Calculated properties

Task: estimate the r²SCAN+D3(BJ) result for GaBNAs (P-6m2) (at 1.5 GPa).
Answer: cell volume per atom 15 A^3/atom

Task: estimate the r²SCAN+rVV10 result for EuHfSb2 (R-3m).
Answer: formation enthalpy -1.0 eV per atom

Task: estimate the r2SCAN result for CaMg3Au (P2_1/m) (remark: elastically unstable).
Answer: elastic modulus c44 1.3 GPa, elastic modulus c55 18.4 GPa, elastic modulus c66 14.4 GPa, elastic modulus c15 1.1 GPa, elastic modulus c25 1.3 GPa and elastic modulus c35 -4.6 GPa

Task: estimate the GFN1-xTB (tight binding) result for GeSi5 (P3m1) (-2.4% uniaxial strain along [11-20]).
Answer: energy difference ΔE with respect to the unstrained lattice 5.143 meV/atom and σ (uniaxial, tension positive) -3.097 GPa

Task: estimate the r2SCAN result for Sc6Au5Cd (Cmmm).
Answer: compression modulus 106 GPa

Task: estimate the r2SCAN result for alpha-magnesium arsenide.
Answer: avg. on-site spring constant k of Mg 82 N/m and avg. on-site spring constant k of As 122 N/m

Task: estimate the MS-B86bl result for the V_Cd^0 defect in Na6CdGe2 (C2/m) (36-atom supercell, referenced to the pure elements) (remark: doubtful: it includes the strain energy of another functional's geometry).
Answer: formation enthalpy 1.2 eV

Q: What does r2SCAN give for LiPd2Sn (Fm-3m)?
A: The ε2^inter(0.5 eV) is 26, the ε2^inter(0.75 eV) is 7.1, the ε2^inter(1 eV) is 3.1, the ε2^inter(1.25 eV) is 1.9, the ε2^inter(1.5 eV) is 1.6 and the ε2^inter(2 eV) is 3.6.